First-principles data

compound; space group; functional; result
NbP; I41md; r²SCAN; "conventional cell volume 127.7 Å³; number of formula units Z 4; volume per atom 15.96 Å³"
barium tin telluride Ba2Sn2Te; #166; r²SCAN; "volume of the conventional unit cell (hexagonal axes) 582.2 Å³; number of atoms in the cell 15"
Ge5Si2Sn; #35; DFT-LDA; "conventional cell volume 359.9 Å³; number of formula units Z 2; volume per atom 22.49 Å³"
willemite-II Si3N4; I-43d; vdW-DF; "cell volume V 279.7 Å³; number of formula units Z 4"
BiAsS3; Pmn21; vdW-DF2; "unit cell volume 553.7 Å³; number of formula units Z 4"
TlSnF3; R3m; r2SCAN+rVV10; volume of the conventional unit cell (hexagonal axes, 15 atoms) 296.8 Å³
bismuth phosphide BiP; #160; r²SCAN; "unit cell volume (hexagonal axes) 156.8 Å³; number of atoms in the cell 6"
lithium copper sulfide LiCuS; #216; PBEsol+U; unit-cell volume (12 atoms) 168.0 Å³
MgAl2SiP4; Cm; r²SCAN; "unit-cell volume 995.0 Å³; number of atoms in the cell 48"
magnesium tungsten aluminum carbide MgW4AlC2; #187; vdW-DF-C09; "conventional cell volume 109.2 Å³; number of formula units Z 1"
strontium cadmium iodide Sr2Cd2I; #194; r2SCAN+rVV10; unit cell volume (Z = 2) 355.2 Å³
CoPd3Ni4; I4/mmm; GGA-PBEsol; unit cell volume (Z = 2) 193.4 Å³
Pt-Zn compound Pt2Zn3; #43; r²SCAN; "unit cell volume 571.6 Å³; number of formula units Z 8"
RbMg4YSb4; P2/m; GGA-PBE; volume of the unit cell (Z = 1) 303.9 Å³
AgHg2AuSiSeS4; P21; r²SCAN; unit cell volume (Z = 2) 484.4 Å³
A15 GeV3; -; GGA-PBEsol; cell volume (8 atoms) 104.2 Å³
KNaTl2Si2; P4mm; r²SCAN; volume of the unit cell (6 atoms) 169.1 Å³
As4Sb2Sn2Sr; #164; r²SCAN; "volume of the unit cell 243.9 Å³; number of atoms in the cell 9"
zirconium oxide ZrO2; #137; r2SCAN+SOC; "unit-cell volume (Z = 2) 67.78 Å³; volume per atom 11.30 Å³"
sodium uranium fluoride Na3UF7; #76; r2SCAN+U; "cell volume 663.1 Å³; number of formula units Z 4"
HgMg3Se3Te; #156; PBEsol+D3; volume of the unit cell (8 atoms) 220.6 Å³
K2Ag; P6/mmm; r²SCAN; "cell volume 113.7 Å³; number of formula units Z 1; volume per atom 37.91 Å³"
scandium gallium aluminum oxide ScGa2AlO6; #12; r²SCAN; volume of the conventional unit cell (Z = 2) 203.5 Å³
HfZr2Pt2NiAl3; Amm2; HSEsol; unit-cell volume (18 atoms) 298.9 Å³
CK4SeZn; #160; GGA-PBE; "unit cell volume (hexagonal axes) 673.8 Å³; number of atoms in the cell 21; volume per atom 32.08 Å³"
AsCa4ClS2; #139; HSE; "unit cell volume 392.3 Å³; number of atoms in the cell 16"
barium chromium oxide BaCr2O4; #227; r²SCAN; "conventional cell volume (Z = 8) 743.1 Å³; volume per atom 13.27 Å³"
ScCu2; P6/mmm; GGA-PBEsol; unit cell volume (3 atoms) 45.18 Å³
Ru-Pt-Cu-Al compound Ru2PtCuAl2; #5; GGA-PBEsol; volume of the unit cell (Z = 2) 162.4 Å³
CaO8P2Ti; #12; r²SCAN; cell volume (24 atoms) 292.4 Å³
cesium bismuth niobium chloride Cs4BiNbCl12; #166; GGA-PBE; "volume of the unit cell (hexagonal axes) 2014 Å³; number of atoms in the cell 54"
indium telluride InTe; #225; GGA-PBEsol; unit cell volume (8 atoms) 232.4 Å³